Simulation summary

compound & space group & theory & result \\
\hline
CsCu$_3$S$_4$Ti & P$\bar{4}$3m, no. 215 & r²SCAN+rVV10 & unit cell volume 214.0 Å³; number of atoms in the cell 9 \\
Ru2CuAl & I-4m2 & r2SCAN & unit cell volume 105.1 Å³; number of atoms in the cell 8; volume per atom 13.13 Å³ \\
Nb$_3$Si & I$\bar{4}$, no. 82 & r2SCAN & unit cell volume 545.1 Å³; number of formula units Z 8 \\
AgMo & P2$_1$/m, no. 11 & r2SCAN & unit cell volume 65.86 Å³; number of formula units Z 2 \\
niobium(V) oxide & P$\bar{1}$, no. 2 & PET-OMAD-S (machine-learned potential) & unit cell volume (Z = 1) 97.53 Å³ \\
AgAs$_3$Zn$_4$ & R$\bar{3}$m, no. 166 & r2SCAN & unit cell volume (hexagonal axes, 24 atoms) 468.5 Å³ \\
Pr₂Co₂In & I4₁/amd & r2SCAN & unit cell volume 464.4 Å³; number of formula units Z 4 \\
MnFePd & Cm & PBE & unit cell volume 78.97 Å³; number of atoms in the cell 6 \\
CdAsP & I212121 & LDA & unit cell volume 268.7 Å³; number of formula units Z 4 \\
K8TiPbO8 & P1 & AM05 & unit cell volume (Z = 1) 359.3 Å³; volume per atom 19.96 Å³ \\
Ge$_2$Pd$_{13}$ & P$\bar{1}$, no. 2 & r2SCAN & unit cell volume 224.1 Å³; number of atoms in the cell 15 \\
fluorite-type vanadium dihydride & - & r2SCAN & unit cell volume (12 atoms) 73.56 Å³ \\
AlGa3Sb2Bi2 & Fmm2 & MACE-MPA-0 (machine-learned potential) & unit cell volume 1001 Å³; number of formula units Z 4 \\
MoNiRu$_2$ & P4/mmm, no. 123 & MACE-MPA-0 (machine-learned potential) & unit cell volume (Z = 1) 53.97 Å³ \\
Ag$_6$GaSb & Pmm2, no. 25 & PET-OMAD-S (machine-learned potential) & unit cell volume 140.2 Å³; number of atoms in the cell 8; volume per atom 17.52 Å³ \\
Li$_5$O$_5$Ru & C2/m, no. 12 & r2SCAN & unit cell volume (Z = 2) 202.4 Å³ \\
CuTaZn$_2$ & P4mm, no. 99 & PET-OMat-S (machine-learned potential) & unit cell volume (4 atoms) 58.83 Å³ \\
Ti4NiBi2 & I4/mcm & PBE & unit cell volume 546.3 Å³; number of formula units Z 4 \\
CrO$_5$Pd$_2$ & C2/m, no. 12 & r2SCAN & unit cell volume 487.7 Å³; number of atoms in the cell 32; volume per atom 15.24 Å³ \\
Co$_3$Fe & Pmm2, no. 25 & rev-vdW-DF2 & unit cell volume 43.05 Å³; number of atoms in the cell 4 \\
TlZr2AsSe2 & P-3m1 & r²SCAN+rVV10 & unit cell volume 141.7 Å³; number of formula units Z 1; volume per atom 23.62 Å³ \\
PtRhW$_6$ & P4/mmm, no. 123 & PBEsol & unit cell volume (8 atoms) 122.4 Å³; volume per atom 15.30 Å³ \\
Pb3SnSSe3 & Cm & r2SCAN & unit cell volume (Z = 2) 451.9 Å³ \\
HfO$_4$Sn & P$\bar{4}$m2, no. 115 & PBEsol & unit cell volume 67.09 Å³; number of formula units Z 1 \\